LuAlO3 (space group Imma) | r2SCAN | 5d orbital population per Lu atom (occupied states) 1.2 | occupied Lu 5d band center relative to the valence band maximum -2.86 eV | 4f orbital population per Lu atom (occupied states) 14 | occupied Lu 4f band center relative to the valence band maximum -2.08 eV | 3p orbital population per Al atom (occupied states) 0.7 | occupied Al 3p band center relative to the valence band maximum -4.00 eV
Ni₈GeAs₂ (space group C2/m) | r2SCAN | 4s orbital population per As atom (occupied states) 1.6 | E_F-referenced center of mass of the occupied As 4s partial DOS -12.86 eV | 4p orbital population per As atom (occupied states) 3.8 | E_F-referenced center of mass of the occupied As 4p partial DOS -5.54 eV
Gd2HfO5 (space group Pnma) | r2SCAN | 2p orbital population per O atom (occupied states) 4.9 | occupied O 2p band center relative to the valence band maximum -1.80 eV
Cu₃GaV₄O₁₄ (space group P1) | r²SCAN+U | 3d orbital population per Cu atom (occupied states) 9.3 | occupied Cu 3d band center relative to the valence band maximum -3.77 eV | 4s orbital population per Ga atom (occupied states) 0.4 | occupied Ga 4s band center relative to the valence band maximum -8.09 eV | 4p orbital population per Ga atom (occupied states) 0.7 | occupied Ga 4p band center relative to the valence band maximum -6.07 eV
ZnNiCr₄O₈ (space group Cm) | r²SCAN+U | 3d orbital population per Zn atom (occupied states) 9.9 | occupied Zn 3d band center relative to the valence band maximum -5.19 eV | 3d orbital population per Ni atom (occupied states) 8.1 | occupied Ni 3d band center relative to the valence band maximum -3.63 eV | 3d orbital population per Cr atom (occupied states) 4.1 | occupied Cr 3d band center relative to the valence band maximum -2.23 eV
Ba₂Pt₆ZnAs (space group C2/m) | r2SCAN | 5p orbital population per Ba atom (occupied states) 6.0 | E_F-referenced center of mass of the occupied Ba 5p partial DOS -13.20 eV | 5d orbital population per Pt atom (occupied states) 9.2 | E_F-referenced center of mass of the occupied Pt 5d partial DOS -2.95 eV | 3d orbital population per Zn atom (occupied states) 10 | E_F-referenced center of mass of the occupied Zn 3d partial DOS -7.14 eV
La₅V₂O₁₂ (space group C2) | r²SCAN+U | 5d orbital population per La atom (occupied states) 1.1 | occupied La 5d band center relative to the valence band maximum -3.15 eV | 4f orbital population per La atom (occupied states) 0.2 | occupied La 4f band center relative to the valence band maximum -2.21 eV | 3d orbital population per V atom (occupied states) 2.9 | occupied V 3d band center relative to the valence band maximum -4.14 eV
Ni₃Se₈ (space group R-3) | r2SCAN | 3d orbital population per Ni atom (occupied states) 8.6 | E_F-referenced center of mass of the occupied Ni 3d partial DOS -2.64 eV | 4p orbital population per Se atom (occupied states) 4.3 | E_F-referenced center of mass of the occupied Se 4p partial DOS -3.74 eV